Task: estimate the r2SCAN+rVV10 with HSE06 band edges result for Cr_Zn in ordered Hg0.5Zn0.5Se (Pna21).
Answer: (+2/+1) level relative to the valence band maximum 0.22 eV, (+2/+1) level's depth below the conduction band minimum 0.85 eV, (+1/0) level relative to the valence band maximum 0.80 eV and (+1/0) level's depth below the conduction band minimum 0.27 eV

Q: What does r2SCAN with HSE06 band edges give for Zr_La in Ag1 La3 Se7 Si1 (P63)?
A: The (+1/0) level relative to the valence band maximum is 1.71 eV and the (+1/0) level's depth below the conduction band minimum is 0.65 eV.

Q: What does r2SCAN with HSE06 band edges give for S on As's site in CuGa2AsS2 (I-4m2)?
A: The (+1/0) level relative to the valence band maximum is 1.15 eV and the (+1/0) level's depth below the conduction band minimum is 0.02 eV.

Task: estimate the r2SCAN+rVV10 with HSE06 band edges result for O_As in As3 Ca4 (Pbam) (on the 4g position, fractional coordinates 0.14, 0.86, 0) (remark: further charges may be stable).
Answer: (+1/0) level relative to the valence band maximum 0.90 eV and (+1/0) level's depth below the conduction band minimum 0.22 eV

Task: estimate the HSE06 result for Va_Ba in B2 Ba2 Mg1 O6 (R-3m) (remark: further charges may be stable).
Answer: (-1/-2) level relative to the valence band maximum 0.74 eV and (-1/-2) level's depth below the conduction band minimum 5.87 eV

Task: estimate the HSE06 result for Ba on Cs's site in CsTmZnTe3 (Cmcm) (remark: further charges may be stable; 4f levels left out).
Answer: (+1/-1) level relative to the valence band maximum 1.97 eV and (+1/-1) level's depth below the conduction band minimum 0.11 eV

Task: estimate the DD-RSH-CAM result for Te_Al in Al2 Se2 Te1 (I41md).
Answer: (+3/+2) level relative to the valence band maximum 0.06 eV, (+3/+2) level's depth below the conduction band minimum 3.73 eV, (+2/+1) level relative to the valence band maximum 0.36 eV, (+2/+1) level's depth below the conduction band minimum 3.42 eV, (+1/0) level relative to the valence band maximum 1.08 eV and (+1/0) level's depth below the conduction band minimum 2.70 eV

Task: estimate the r2SCAN+rVV10 with HSE06 band edges result for Sn_In in In1 S3 Sc1 (Cmc21).
Answer: (+1/-1) level relative to the valence band maximum 1.65 eV and (+1/-1) level's depth below the conduction band minimum 1.02 eV

Task: estimate the r2SCAN result for electrons trapped by the film itself in a-Zr33.33O66.67 (averaged over sites) (remark: the same calculation in HSE06 failed its lab check; a learned potential made the glass).
Answer: (0/-1) level relative to the valence band maximum 3.77 eV, (-1/-2) level relative to the valence band maximum 3.96 eV and (0/-2) level relative to the valence band maximum 3.86 eV

Q: What does r2SCAN with HSE06 band edges give for H_i in Bi6 O20 P4 Sr1 (P-1)?
A: The (+1/-1) level relative to the valence band maximum is 3.61 eV and the (+1/-1) level's depth below the conduction band minimum is 1.32 eV.

Q: What does r2SCAN with HSE06 band edges give for S_Ga in Ga1 P1 S3 Se1 (P1)?
A: The (+2/+1) level relative to the valence band maximum is 0.21 eV, the (+2/+1) level's depth below the conduction band minimum is 2.93 eV, the (0/-1) level relative to the valence band maximum is 1.24 eV and the (0/-1) level's depth below the conduction band minimum is 1.90 eV.

Task: estimate the r2SCAN+rVV10 with HSE06 band edges result for Te vacancy in InSiTe3 (C2/m) (site 4i at 0.25 0 0.26).
Answer: (+2/+1) level relative to the valence band maximum 0.30 eV, (+2/+1) level's depth below the conduction band minimum 0.80 eV, (+1/0) level relative to the valence band maximum 0.31 eV and (+1/0) level's depth below the conduction band minimum 0.79 eV

Task: estimate the HSE06 result for Cr_Zn in defect chalcopyrite zinc thiogallate.
Answer: (+1/0) level relative to the valence band maximum 0.96 eV, (+1/0) level's depth below the conduction band minimum 2.59 eV, (0/-1) level relative to the valence band maximum 2.67 eV and (0/-1) level's depth below the conduction band minimum 0.87 eV

Task: estimate the HSE06 result for N_Se in Ag1 In1 Mg2 Se4 (I-42m) (remark: further charges may be stable).
Answer: (+1/0) level relative to the valence band maximum 0.24 eV, (+1/0) level's depth below the conduction band minimum 1.97 eV, (0/-1) level relative to the valence band maximum 0.46 eV and (0/-1) level's depth below the conduction band minimum 1.76 eV

Q: What does r2SCAN give for Ta_La in a-La20Al20O60 (averaged over sites) (remark: the same calculation in HSE06 failed its lab check; a learned potential made the glass)?
A: The (+2/+1) level relative to the valence band maximum is 3.19 eV, the (+1/0) level relative to the valence band maximum is 3.54 eV, the (0/-1) level relative to the valence band maximum is 3.81 eV, the (+2/0) level relative to the valence band maximum is 3.36 eV and the (+1/-1) level relative to the valence band maximum is 3.67 eV.

Q: What does r2SCAN with HSE06 band edges give for La_Sr in ordered Sr0.8Ca0.2O (I4/m) (remark: further charges may be stable)?
A: The (+1/0) level relative to the valence band maximum is 4.87 eV and the (+1/0) level's depth below the conduction band minimum is 0.02 eV.

Q: What does HSE06 give for Mg on Zr's site in Mg4ZrN4 (P-1)?
A: The (+3/+2) level relative to the valence band maximum is 0.19 eV, the (+3/+2) level's depth below the conduction band minimum is 2.21 eV, the (+2/-1) level relative to the valence band maximum is 0.88 eV, the (+2/-1) level's depth below the conduction band minimum is 1.53 eV, the (-1/-2) level relative to the valence band maximum is 1.28 eV and the (-1/-2) level's depth below the conduction band minimum is 1.13 eV.

Task: estimate the DD-RSH-CAM result for Mg_Y in YScO3 (yttrium scandate) (Pnma).
Answer: (+1/-1) level relative to the valence band maximum 1.59 eV and (+1/-1) level's depth below the conduction band minimum 6.14 eV

Q: What does r2SCAN+rVV10 with HSE06 band edges give for interstitial H in orthorhombic Sb2Se3 (Pnma) (remark: further charges may be stable; The perfect crystal gains by a distortion that a defect or a carrier set off in another calculation, so it is probably unstable at 0 K, and these numbers are for the undistorted form)?
A: The (+1/-1) level relative to the valence band maximum is 0.78 eV and the (+1/-1) level's depth below the conduction band minimum is 0.11 eV.

Task: estimate the HSE06 result for N_i in Al17 N3 O21 (P1).
Answer: (+1/0) level relative to the valence band maximum 2.26 eV and (+1/0) level's depth below the conduction band minimum 3.61 eV

Task: estimate the r2SCAN result for the Ta_W–N_Se complex in 2H-tungsten diselenide.
Answer: (0/-1) level relative to the valence band maximum 0.26 eV and (-1/-2) level relative to the valence band maximum 0.69 eV

Task: estimate the HSE06 result for Li_Ca in Ag1 Bi1 Ca2 S4 (Fmm2) (remark: further charges may be stable).
Answer: (0/-1) level relative to the valence band maximum 0.00 eV and (0/-1) level's depth below the conduction band minimum 1.31 eV

Task: estimate the DD-RSH-CAM result for Va_Ge in Ge1 Rh1 Te1 (Pbca).
Answer: (0/-1) level relative to the valence band maximum 0.45 eV, (0/-1) level's depth below the conduction band minimum 0.05 eV, (-1/-2) level relative to the valence band maximum 0.49 eV and (-1/-2) level's depth below the conduction band minimum 0.01 eV

Task: estimate the HSE06 result for H_i in Ca4 Nb2 O9 (P21/c).
Answer: (+1/-1) level relative to the valence band maximum 4.28 eV and (+1/-1) level's depth below the conduction band minimum 0.67 eV